First-principles data

trigonal HfZr4Sb4 (space group P-31m) by r2SCAN → cell volume (18 atoms) 398.3 Å³
tetragonal Cs2MnCl4 (cesium tetrachloromanganate(II)) (space group I4/mmm) by r²SCAN+U+rVV10 → cell volume (14 atoms) 437.8 Å³, volume per atom 31.27 Å³